- Li2CuO2 in Immm: revPBE (remark: other calculations of this phase find no net moment) magnetic moment per formula unit 0.99 μB
- Ba4CuO4 in Cmcm: r2SCAN total magnetic moment 0.00 μB/formula unit
- Co2AgAl3 in P3m1: v2-sregTM (remark: another spin order may be lower) magnetic moment per formula unit 3.33 μB
- Ba4BiAsO in I4mm: r²SCAN+rVV10 net magnetic moment 0.00 μB/formula unit
- Ge3NbN5 in P-3m1: r2SCAN (remark: the magnetic order is undecided) net magnetic moment 0.9 μB per formula unit
- Hf4TiRh3 in Pmmm: r2SCAN net magnetisation per formula unit 0.00 μB
- CuGeSiO5 in P21/m: r²SCAN+U+rVV10 total magnetic moment per formula unit 0.00 μB
- inverse Heusler Mn2CoGa: PBEsol+SOC (remark: doubtful) net magnetic moment 2.02 μB per formula unit
- Ni7LiCu4 in Pmm2: r2SCAN (remark: another spin order may be lower) magnetic moment 3.52 μB per formula unit
- Lu3RhO6 in Ia-3: r²SCAN+rVV10 total spin moment 0.00 μB per formula unit
- LiCuNb2Se4 in Pnnm: r²SCAN+rVV10 net magnetic moment 0.00 μB/formula unit
- Li2AuAs in C2/c: HSEsol net moment 0.00 μB/formula unit
- NiAgF2 in R-3m: HISS magnetic moment 1.98 μB per formula unit
- NaNi(SO4)F in C2/c: r²SCAN+U total spin moment 0.00 μB/formula unit
- BaPbSi in Pmn21: r2SCAN net magnetisation per formula unit 0.00 μB
- LiFe2CrV2O8 in P43212: r²SCAN+U net magnetic moment 3.00 μB per formula unit